Calculated properties

Ir by r2SCAN → unit cell volume 57.03 Å³, number of atoms in the cell 4, volume per atom 14.26 Å³
GaVO4 (Cmmm) by PBE → volume of the unit cell (Z = 2) 122.8 Å³, volume per atom 10.24 Å³